DFT results

According to DFT-r2SCAN, Ba3LaSb2O9 [P-3m1] has an absolute value of the nuclear quadrupole coupling constant of antimony of 83.3 MHz and a highest nuclear quadrupole resonance frequency of antimony of 25.0 MHz.
According to r2SCAN with spin–orbit coupling, n-type conduction in Zn2BaO3 [Immm] has a thermopower S with 1e+18 carriers/cm³ at 900 K of -495 μV K⁻¹, a thermopower S with 1e+19 carriers/cm³ at 900 K of -300 μV K⁻¹ and a thermopower S with 1e+20 carriers/cm³ at 900 K of -127 μV K⁻¹.
According to r2SCAN with spin–orbit coupling, thenardite-type cadmium orthosilicate has a r2SCAN E_g w/ SOC of 2.18 eV.
At the r2SCAN+U level, Fe2Ca2O7 [Imma] shows a formation energy per atom of -1.89 eV atom⁻¹.
At the DFT-r2SCAN level, InScBi2O6 [R3] (T/K = 300) shows a median MFP of heat-carrying phonons of 46 nm, a κ-weighted median phonon speed of 2.2 km s⁻¹ and a τ_median of heat-conducting phonons of 16 ps.
According to r2SCAN+rVV10, Pnma YCrO3(110) on R-3 ZnPdF6(01-12) has a work of separation of 2.28 J/m^2, a shortest distance across the interface of 1.89 angstrom and an interfacial dipole of -4.01 eV.
At the r2SCAN+rVV10 level, RuBiO5 [R-3c] (remark: the magnetic order is undecided) shows a magnetic moment of 0.13 μB/atom.
At the r2SCAN+rVV10 level, SnLi2Se3 [Cc] shows a formation energy per atom of -0.95 eV atom⁻¹.
According to DFT-r2SCAN, Sn6Ni6La [Immm] has an interband ε_2 averaged over 800–2500 nm of 35.
According to r2SCAN+D3(BJ), Al2CdZnCl8 [P1] has a highest Γ-point phonon frequency of the simulation cell of 545.0 1/cm and an energy of mixing ΔE_mix (reference states: CdAlCl4 and ZnAlCl4, both in space group P-1) of -1.462 meV/atom.
According to r2SCAN+rVV10, CeLa3K3S8 [R-3m] has an average volume per atom of 30.1 Å³/atom.
At the DFT-r2SCAN level, ZnCaSrF6 [P-31c] shows an energy above hull (E_hull) of 72 meV/atom, an E_coh per atom of 4.80 eV atom⁻¹ and a density of 3.66 g/cc.
At the DFT-r2SCAN level, Ga3Ir4MgSr2 [P-4m2] (remark: metallic, and in good metals electrons carry most of the heat) shows a bulk modulus divided by modulus of rigidity of 2.72, a v_l of 4.10 km s⁻¹, a transverse sound velocity of 2.04 km s⁻¹, an average sound velocity of 2.29 km s⁻¹, a Debye temperature (Θ_D) of 254 K and a minimal lattice thermal conductivity (k_min) of 0.63 W/mK.
According to r2SCAN+rVV10, YSbTe [P4/nmm] has a calculated band gap with SOC of 0.00 eV.
According to PBEsol with spin–orbit coupling, RuThSi3 [I4mm] has a superconducting energy gap of 0.036 meV, a superconducting London penetration depth of 65 nm, a coherence length in the superconducting state of 2000 nm, a phonon-enhanced Sommerfeld coefficient of 6.2 mJ/(K² mol of formula units), a total DOS at the Fermi level (both spins) of 0.38 per eV per atom and an unscreened plasma energy ħω_pl of 3.6 eV.
At the DFT-r2SCAN level, InYS3 [R-3] shows a per-atom electron population of the occupied Y(4d) states of 1.7, a per-atom electron population of the occupied In(5s) states of 0.9, a mean energy of the filled indium 5s states measured from the valence band edge of -5.73 eV, a per-atom electron population of the occupied In(5p) states of 1.5, a per-atom electron population of the occupied S(3p) states of 4.7 and a mean energy of the filled sulfur 3p states measured from the valence band edge of -1.62 eV.
According to optB86b-vdW, GaMo2C MAX phase [P6_3/mmc] (ε_[11-20] = +0.75%, uniaxial) has a near-Fermi-level density of states (DOS, window half-width ≈ 0.2 eV) of 0.582 states/eV per atom.
According to r2SCAN with spin–orbit coupling, free holes in CuLiO [I4/mmm] (remark: The undoped crystal's own electrons and holes change the coefficient by 10 μV/K or more up to 10¹⁸ per cm³ at 900 K, and the second set's often at heavier doping and lower temperature too. Those values hang on the gap, and on giving electrons and holes the same relaxation time. r2SCAN usually makes a gap too narrow. HSE06 gives these bands a gap of 2.29 eV) has a maximum PF/τ at room temperature of 5.7 ×10¹⁰ W/(m K² s), a maximum PF/τ at 600 K of 12 ×10¹⁰ W/(m K² s) and a maximum PF/τ at 900 K of 19 ×10¹⁰ W/(m K² s).
According to DFT-r2SCAN, SbBO4 [I4_1/amd] (T/K = 300) has a phonon frequency at 50% of cumulative κ_lat (grain size 100 nm) of 134 1/cm and a phonon frequency at 90% of cumulative κ_lat (grain size 100 nm) of 341 1/cm.
At the MACE-MPA-0 (machine-learned potential) level, InNi5Te [P4/mmm] shows a formation energy per atom of -0.05 eV atom⁻¹.
According to DFT-r2SCAN, BaTiGe2O7 [C2] has an absolute value of the nuclear quadrupole coupling constant of titanium of 40.0 MHz, a highest nuclear quadrupole resonance frequency of titanium of 8.51 MHz, a principal component of the electric field gradient at the germanium site of -9.26 ×10²¹ V/m², a (V_xx − V_yy)/V_zz at the Ge site of 0.61, an absolute value of the nuclear quadrupole coupling constant of germanium of 43.9 MHz and a highest nuclear quadrupole resonance frequency of germanium of 7.09 MHz.
At the HSEsol level, Ca2CuO3 [Immm] shows a calculated direct gap E_g^dir of 3.60 eV.
At the r2SCAN+rVV10 with HSE06 band edges level, N on O's site in Pb(OH)Cl [C2/m] shows a number of unpaired spins in charge state +2 of 1, a number of unpaired spins in charge state +1 of 0.00, a number of unpaired spins in charge state 0 of 1 and a number of unpaired spins in charge state -1 of 0.00.
According to DFT-r2SCAN, PbVO6P [P2_1/c] has a hole effective mass along b of 1.6 m₀, a m_h at 2° to [100] of 2.7 m₀ and a m_h* (2° from c*) of 5.4 m₀.
At the DFT-r2SCAN level, CaAlAsO [P63mc] shows a single-axis rms displacement u_rms (Ca, 0 K) of 0.051 angstrom, a single-axis rms displacement u_rms (Al, 0 K) of 0.049 angstrom, a single-axis rms displacement u_rms (As, 0 K) of 0.041 angstrom and a single-axis rms displacement u_rms (O, 0 K) of 0.059 angstrom.
According to DFT-HSE06, Li5NaCl6 [C2/m] has a calculated band-gap energy of 7.45 eV.
According to r2SCAN with spin–orbit coupling, electrons in Hg2CdSe2S [Cmc21] (remark: The undoped crystal's own electrons and holes change the coefficient by 10 μV/K or more up to 10¹⁸ per cm³ at 600 K and up to 10¹⁹ at 900 K, and the second set's often at heavier doping and lower temperature too. Those values hang on the gap, and on giving electrons and holes the same relaxation time. r2SCAN usually makes a gap too narrow. HSE06 gives these bands a gap of 0.54 eV) has a thermopower S with 1e+18 carriers/cm³ at 600 K of -110 μV K⁻¹ and a thermopower S with 1e+19 carriers/cm³ at 600 K of -80 μV K⁻¹.
According to r2SCAN with spin–orbit coupling, n-type conduction in Ga2Ag2Te3S [C2] has a maximum PF/τ at room temperature of 1.3 ×10¹⁰ W/(m K² s), a maximum PF/τ at 600 K of 5.7 ×10¹⁰ W/(m K² s) and a maximum PF/τ at 900 K of 15 ×10¹⁰ W/(m K² s).
At the r2SCAN+rVV10 level, the TiBa2S4 (0 1 0) surface [Pnma] (top layer S, then Ba2TiS2) shows a surface energy γ of 0.50 J/m^2.
At the DFT-HSE06 level, CuSbSn [R-3m] shows a calculated band-gap energy of 0.00 eV.
According to r2SCAN+rVV10, Dy7C2OI12 [P-1] has an energy separation to the next valence band of the same spin of 0.05 eV.
At the r2SCAN+U level, RhNiNa4O6 [C2] shows an energy above hull (E_hull) of 26 meV/atom and a density of 4.49 g/cc.